| formula | symmetry | case | theory | remark | result |
|---|---|---|---|---|---|
| beta-silicon nitride | - | pair made of a Si monovacancy and Hf incorporated on the Si sublattice | HSE06 | Hf_Si–v_Si(-4) may not be converged; Hf_Si–v_Si can rearrange into a lower defect | metastable (3-/4-) defect level above the top of the valence band 2.58 eV; metastable (3-/4-) defect level below the bottom of the conduction band 3.20 eV |
| cubic aluminum arsenide | - | pair made of H at an interstitial site and Te incorporated on the As sublattice | r2SCAN | Te_As–H_i(+2) is lower with its parts further apart | metastable (2+/+) defect level above the top of the valence band 0.73 eV |
| zincblende gallium antimonide | F-43m | pair made of a Ga antisite on the Sb site and Be incorporated on the Ga sublattice | HSE06 | - | metastable (-/2-) defect level above the top of the valence band 0.68 eV; metastable (-/2-) defect level below the bottom of the conduction band 0.08 eV; metastable (2-/3-) defect level above the top of the valence band 0.67 eV; metastable (2-/3-) defect level below the bottom of the conduction band 0.08 eV |
| zincite (zinc oxide) | - | pair made of Na incorporated on the Zn sublattice and N incorporated on the O sublattice | r2SCAN | N_O–Na_Zn(+4) may not be converged | metastable (4+/3+) defect level above the top of the valence band -0.24 eV |
| monoclinic HfO2 | P21/c | Mg on Hf's site next to Sn on Hf's site | HSE06 | - | metastable (0/-) defect level above the top of the valence band 1.85 eV; metastable (0/-) defect level below the bottom of the conduction band 3.84 eV; metastable (-/2-) defect level above the top of the valence band 1.03 eV; metastable (-/2-) defect level below the bottom of the conduction band 4.66 eV; metastable (2-/3-) defect level above the top of the valence band 5.02 eV; metastable (2-/3-) defect level below the bottom of the conduction band 0.67 eV |
| wurtzite BeO | P63mc | B on Be's site next to a vacancy of Be | r2SCAN | - | metastable (-/2-) defect level above the top of the valence band 8.12 eV; metastable (2-/3-) defect level above the top of the valence band 6.95 eV; metastable (3-/4-) defect level above the top of the valence band 8.64 eV |
| 2H-aluminum nitride | - | pair made of H at an interstitial site and Ge incorporated on the Al sublattice | HSE06 | - | metastable (-/2-) defect level above the top of the valence band 4.67 eV; metastable (-/2-) defect level below the bottom of the conduction band 0.93 eV |
| HfZrO4 | Pc | Ta on Hf's site next to a vacancy of Zr, an ordered alloy | r2SCAN | some electrons of Ta_Hf–v_Zr(-7) may be the host's own; Ta_Hf–v_Zr(-7) may not be converged; Ta_Hf–v_Zr can rearrange into a lower defect | metastable (6-/7-) defect level above the top of the valence band 4.52 eV |
| cubic Cu2O (cuprous oxide) | Pn-3m | pair made of H at an interstitial site and an O monovacancy | HSE06 | - | metastable (0/-) defect level above the top of the valence band 1.31 eV; metastable (0/-) defect level below the bottom of the conduction band 0.72 eV |
| hexagonal La2O3 | P-3m1 | Y on La's site next to a vacancy of La | HSE06 | the host may rearrange around Y_La–v_La(-1) | metastable (-/2-) defect level above the top of the valence band 2.29 eV; metastable (-/2-) defect level below the bottom of the conduction band 3.02 eV |
| zincblende gallium phosphide | F-43m | pair made of H at an interstitial site and S incorporated on the P sublattice | HSE06 | - | metastable (2+/+) defect level above the top of the valence band 1.13 eV; metastable (2+/+) defect level below the bottom of the conduction band 1.11 eV; metastable (+/0) defect level above the top of the valence band 0.11 eV; metastable (+/0) defect level below the bottom of the conduction band 2.13 eV |
| wurtzite gallium nitride | P63mc | pair made of P incorporated on the N sublattice and Be incorporated on the Ga sublattice | HSE06 | Be_Ga–P_N(+5) can rearrange into a lower defect; Be_Ga–P_N(+5) has rearranged away from the named sites; Be_Ga–P_N(+5) may not be converged; Be_Ga–P_N can rearrange into a lower defect | metastable (5+/4+) defect level above the top of the valence band 0.69 eV; metastable (5+/4+) defect level below the bottom of the conduction band 2.51 eV |
| sapphire (alumina) | - | pair made of N incorporated on the O sublattice and Ca incorporated on the Al sublattice | r2SCAN | the host may rearrange around Ca_Al–N_O(+2) | metastable (3+/2+) defect level above the top of the valence band -0.56 eV; metastable (2+/+) defect level above the top of the valence band 1.49 eV |
| zincblende gallium arsenide | - | pair made of an As monovacancy and C incorporated on the As sublattice | HSE06 | - | metastable (2+/+) defect level above the top of the valence band 0.49 eV; metastable (2+/+) defect level below the bottom of the conduction band 0.86 eV; metastable (+/0) defect level above the top of the valence band 0.08 eV; metastable (+/0) defect level below the bottom of the conduction band 1.27 eV; metastable (0/-) defect level above the top of the valence band 1.16 eV; metastable (0/-) defect level below the bottom of the conduction band 0.19 eV |
| sphalerite zinc selenide | - | pair made of In incorporated on the Zn sublattice and Al incorporated on the Zn sublattice | HSE06 | - | metastable (2+/+) defect level above the top of the valence band 2.23 eV; metastable (2+/+) defect level below the bottom of the conduction band 0.19 eV; metastable (+/0) defect level above the top of the valence band 2.15 eV; metastable (+/0) defect level below the bottom of the conduction band 0.27 eV |
| cubic Y2O3 | Ia-3 | N on O's site next to Si on Y's site | r2SCAN | - | metastable (0/-) defect level above the top of the valence band 4.33 eV; metastable (-/2-) defect level above the top of the valence band 3.96 eV |
| diamond cubic silicon | Fd-3m | pair made of the Si self-interstitial and Ge on a lattice site | r2SCAN | - | metastable (2+/+) defect level above the top of the valence band 0.44 eV; metastable (+/0) defect level above the top of the valence band 0.44 eV |
| monoclinic zirconia | P21/c | pair made of Sc incorporated on the Zr sublattice and Ca incorporated on the Zr sublattice | r2SCAN | the host may rearrange around Ca_Zr–Sc_Zr(-1) | metastable (-/2-) defect level above the top of the valence band 1.06 eV |
| β-gallium oxide | - | pair made of a Ga monovacancy and Ca incorporated on the Ga sublattice | HSE06 | Ca_Ga–v_Ga can rearrange into a lower defect | metastable (2+/+) defect level above the top of the valence band 0.59 eV; metastable (2+/+) defect level below the bottom of the conduction band 3.60 eV; metastable (-/2-) defect level above the top of the valence band 2.50 eV; metastable (-/2-) defect level below the bottom of the conduction band 1.68 eV |
| alpha-quartz SiO2 | P3221 | As on Si's site next to Hf on Si's site | HSE06 | As_Si–Hf_Si(-1) has rearranged away from the named sites; the host may rearrange around As_Si–Hf_Si(-1) | metastable (0/-) defect level above the top of the valence band 3.50 eV; metastable (0/-) defect level below the bottom of the conduction band 4.28 eV |
| rutile GeO2 | P42/mnm | As on Ge's site next to N on O's site | HSE06 | As_Ge–N_O(+6) may not be converged; the host may rearrange around As_Ge–N_O(+6) | metastable (6+/5+) defect level above the top of the valence band 0.15 eV; metastable (6+/5+) defect level below the bottom of the conduction band 3.59 eV |
| hafnon (hafnium silicate) | - | pair made of P incorporated on the Si sublattice and Al incorporated on the Si sublattice | HSE06 | Al_Si–P_Si(-4) has rearranged away from the named sites; some electrons of Al_Si–P_Si(-4) may be the host's own | metastable (3-/4-) defect level above the top of the valence band 6.03 eV; metastable (3-/4-) defect level below the bottom of the conduction band 1.21 eV |
| anatase TiO2 | I41/amd | Mg on Ti's site next to Nb on Ti's site | r2SCAN | - | metastable (0/-) defect level above the top of the valence band 0.19 eV |
| 4H-SiC | P63mc | N on C's site next to Si on C's site | HSE06 | - | metastable (+/0) defect level above the top of the valence band 3.14 eV; metastable (+/0) defect level below the bottom of the conduction band 0.00 eV; metastable (0/-) defect level above the top of the valence band 3.07 eV; metastable (0/-) defect level below the bottom of the conduction band 0.07 eV |